First-principles data

Compound	Method	Remark	Result	experiment
Cu3Al (001)/MgSiN2 (120)	r2SCAN+rVV10 with HSE06 band edges	this method failed a lab check: a barrier's change between two metals on one substrate	φBn 3.42 eV; φBp 2.17 eV	-
YbHg (100)/CaWO4 (001)	r2SCAN+rVV10 with HSE06 band edges	this method failed a lab check: a barrier's change between two metals on one substrate	φBn 0.390 eV; φBp 5.19 eV	-
Pt (111)/Na4OI2 (001)	r2SCAN+rVV10 with HSE06 band edges	this method failed a lab check: a barrier's change between two metals on one substrate	φBn 2.20 eV; φBp 1.52 eV	-
Ir2P (110)/CuBSe2 (101)	r2SCAN+rVV10 with HSE06 band edges	this method failed a lab check: a barrier's change between two metals on one substrate	φBn 1.53 eV; φBp 0.81 eV	-
Ti3AlC (110)/Te3SeO8 (001)	r2SCAN+rVV10 with HSE06 band edges	this method failed a lab check: a barrier's change between two metals on one substrate	φBn 1.23 eV; φBp 2.69 eV	-
interface between ZrGa and c-BN (110)	r2SCAN with HSE06 band edges	this method failed its lab check	φBn 2.69 eV; φBp 3.10 eV	-
Fm-3m TaC(100) on Fm-3m CaO(100)	r2SCAN+rVV10 with HSE06 band edges	this method failed a lab check: a barrier's change between two metals on one substrate	φBn 1.56 eV; φBp 3.75 eV	-
amorphous Ta0.9Si0.1O2.45/4H-SiC insulator-semiconductor interface	r2SCAN with hybrid band edges	a learned potential made the glass; this method failed a lab check: barrier for electrons	CBO (Ta0.9Si0.1O2.45 − 4H-SiC) 0.313 eV	-
AuZn (111)/rhombohedral Ga2O3 (0001)	r2SCAN+rVV10 with HSE06 band edges	this method failed a lab check: a barrier's change between two metals on one substrate	φBn 1.13 eV; φBp 3.51 eV	-
interface between Er and GaN (10-10)	r2SCAN with HSE06 band edges	this method failed its lab check; 4f levels left out	φBn 0.66 eV; φBp 2.49 eV	-
film of Os (0001) on CaWO4 (112)	r2SCAN+rVV10 with HSE06 band edges	-	φBn 1.50 eV	-
Co2FeAl (110)/Si (100), fit 3	r2SCAN+rVV10 with HSE06 band edges	this method failed a lab check: a barrier's change between two metals on one substrate	φBn 0.562 eV; φBp 0.554 eV	-
ErAs (100)/GaP (100)	r2SCAN+rVV10 with HSE06 band edges	this method failed a lab check: a barrier's change between two metals on one substrate; 4f levels left out	φBn 1.56 eV; φBp 0.66 eV	-
interface between Rh2P and Ge (100)	r2SCAN with HSE06 band edges	this method failed its lab check	φBn 0.53 eV; φBp 0.12 eV	-
As (0001)/PdS2 monolayer contact	r2SCAN+rVV10 with HSE06 band edges	this method failed a lab check: a barrier's change between two contacts, against spectra	φBn 0.513 eV; φBp 1.72 eV	-
LiGa (110)/HfSiO4 (100)	r2SCAN+rVV10 with HSE06 band edges	this method failed a lab check: a barrier's change between two metals on one substrate	φBn 2.13 eV; φBp 5.16 eV	-
Cu3Ge (001)/CsO (010)	r2SCAN+rVV10 with HSE06 band edges	this method failed a lab check: a barrier's change between two metals on one substrate	φBn 2.49 eV; φBp 0.73 eV	-
I4/mmm In(101) on F-43m CdS(110)	r2SCAN+rVV10 with HSE06 band edges	this method failed a lab check: a barrier's change between two metals on one substrate	φBn 0.35 eV; φBp 1.76 eV	-
In (101)/AlInP2 (100) [zincblende (110)]	r2SCAN+rVV10 with HSE06 band edges	this method failed a lab check: a barrier's change between two metals on one substrate	φBn 1.27 eV; φBp 0.914 eV	-
TaMoN (001)/ZnTe (100)	r2SCAN+rVV10 with HSE06 band edges	this method failed a lab check: a barrier's change between two metals on one substrate	φBn 0.486 eV; φBp 1.55 eV	-
Al (110)/cubic CuI (110)	r2SCAN+rVV10 with HSE06 band edges	this method failed a lab check: a barrier's change between two metals on one substrate	φBn 1.86 eV; φBp 0.695 eV	-
interface between YTe and Ga2AsSb (001)	r2SCAN with HSE06 band edges	this method failed its lab check	φBn 0.09 eV; φBp 0.32 eV	-
Ru2B3 on CdZnTe2(110)	r2SCAN with HSE06 band edges	this method failed its lab check	φBn 0.17 eV; φBp 1.31 eV	-
interface between Lu and ZnTe (001)	r2SCAN with HSE06 band edges	this method failed a lab check: a barrier's change between two contacts on one III–V crystal; this method failed a lab check: a barrier's change between two nitrides or other such compounds on Si or Ge	φBn 0.682 eV; φBp 1.28 eV	-
film of CuAu (101) on β-silicon nitride-structured Si3N4 (10−10)	r2SCAN+rVV10 with HSE06 band edges	-	φBn 3.59 eV	-
Fe(110) on LaAlO3(10−10) (rhombohedral perovskite structure)	r2SCAN+rVV10 with HSE06 band edges	-	φBn 1.73 eV	-
amorphous P2O5/WSe2 monolayer insulator-semiconductor interface	r2SCAN with hybrid band edges	a learned potential made the glass; this method failed its lab check	CBO (P2O5 − WSe2) 1.637 eV; VBO (WSe2 − P2O5) 5.508 eV	-
Cu(111) on ZrO2(210) (polar orthorhombic hafnia structure)	r2SCAN+rVV10 with HSE06 band edges	-	φBn 2.06 eV	Cu on ZrO2: Schottky barrier for electrons 3.25 eV (ALD film on (100) Si, internal photoemission)
Ra (110)/AlSb (110)	r2SCAN+rVV10 with HSE06 band edges	this method failed a lab check: a barrier's change between two metals on one substrate	φBn 0.94 eV; φBp 0.62 eV	-
Ag (100)/BaSrTi2O6 (110) [perovskite (100)]	r2SCAN+rVV10 with HSE06 band edges	this method failed a lab check: a barrier's change between two metals on one substrate	φBn 0.129 eV; φBp 3.18 eV	-
MgRh on AlGaN2(0001)	r2SCAN with HSE06 band edges	this method failed its lab check	φBn 1.90 eV; φBp 2.28 eV	-
hexagonal C (0001)/NaErS2 (0001)	r2SCAN+rVV10 with HSE06 band edges	this method failed a lab check: a barrier's change between two metals on one substrate; 4f levels left out	φBn 2.81 eV; φBp 0.328 eV	-